BaAsF [Cmcm] / SG4 / volume of the conventional unit cell (Z = 4): 277.5 Å³ / volume per atom: 23.12 Å³
Pb2TiHfO6 [No. 123] / DFT (PBEsol) / volume of the unit cell: 130.0 Å³ / number of formula units Z: 1
CdZnP2S6 [C2] / SevenNet-0+D3(BJ) (machine-learned potential) / unit cell volume: 407.5 Å³ / number of formula units Z: 2
La2HfPt4Ge3 [P-4m2] / r2SCAN meta-GGA / unit cell volume: 201.8 Å³ / number of formula units Z: 1 / volume per atom: 20.18 Å³
K2Ga3 [No. 139] / PET-MAD-S 1.6 (machine-learned potential) / cell volume: 541.0 Å³ / number of formula units Z: 4
Ce2MgSi2 [P4/mbm] / r2SCAN meta-GGA / unit cell volume: 240.1 Å³ / number of formula units Z: 2
Ni2PdCuIn8 [No. 89] / HSE06 hybrid DFT / unit-cell volume: 233.1 Å³ / number of atoms in the cell: 12
Ag2CuSn [No. 6] / DFT (PBE) / volume of the conventional unit cell: 143.3 Å³ / number of atoms in the cell: 8
InCl [Cmcm] / HSE06+D3 / unit cell volume: 224.6 Å³ / number of atoms in the cell: 8
In3BN2Sb2 [Pm] / rVV10 / cell volume: 175.7 Å³ / number of atoms in the cell: 8 / volume per atom: 21.96 Å³
Cd3Mn2Te5 [I-4m2] / r2SCAN meta-GGA / unit-cell volume: 673.0 Å³ / number of atoms in the cell: 20
Fe2SbTe3 [No. 6] / r2SCAN meta-GGA / unit cell volume (6 atoms): 128.1 Å³
ScAlCO [No. 166] / HSE06 hybrid DFT / unit cell volume (hexagonal axes): 277.2 Å³ / number of atoms in the cell: 24
HfZrSe4 [No. 14] / DFT (PBEsol) / unit cell volume: 292.8 Å³ / number of formula units Z: 2 / volume per atom: 24.40 Å³
Sr2Pb2BiAs2Cl3 [No. 8] / DFT-LDA / volume of the conventional unit cell: 563.7 Å³ / number of atoms in the cell: 20
ErNbO4 [I-4m2] / SevenNet-0 (machine-learned potential) / cell volume V: 179.7 Å³ / number of atoms in the cell: 12
Ba3La4O9 [No. 146] / r²SCAN0 / unit-cell volume (hexagonal axes, 48 atoms): 940.3 Å³
Co2Cu2Ni3 [No. 2] / DFT (PBEsol) / unit cell volume: 74.48 Å³ / number of formula units Z: 1
Ga4Br7 [R-3m] / r2SCAN meta-GGA / cell volume (hexagonal axes): 2110 Å³ / number of formula units Z: 6 / volume per atom: 31.96 Å³
UIrSi3 [No. 107] / PET-OMat-S (machine-learned potential) / unit cell volume (10 atoms): 170.4 Å³
ordered W0.25Mo0.75S2 [No. 187] / PET-OMat-S+D3(BJ) (machine-learned potential) / volume of the conventional unit cell: 210.2 Å³ / number of atoms in the cell: 12
TiPdZn2 [No. 123] / DFT (PBEsol) / cell volume: 57.32 Å³ / number of atoms in the cell: 4
Sr2Dy2Cu4Mg2S9 [No. 12] / r2SCAN meta-GGA / cell volume: 753.2 Å³ / number of atoms in the cell: 38
SrAg2Sn2 [No. 139] / r2SCAN meta-GGA / cell volume V (Z = 2): 257.2 Å³ / volume per atom: 25.72 Å³